[B3LYP] CsMnBr₃ (space group P6₃/mmc, no. 194): calculated direct band gap = 4.93 eV
[HSE] NaCaPbInSe₄ (space group Imma, no. 74): calculated direct band gap = 0.99 eV
[HSE] C₁₉H₁₆O₃ (space group P1̄, no. 2): calculated direct band gap = 2.35 eV, calculated E_gap with SO coupling = 2.35 eV
[HSE] beta-Li₃PO₄: calculated direct band gap = 8.13 eV, calculated E_gap with SO coupling = 8.01 eV [expt.: Li3PO4 (γ, Pnma): band gap = 8.0 eV (single crystal)]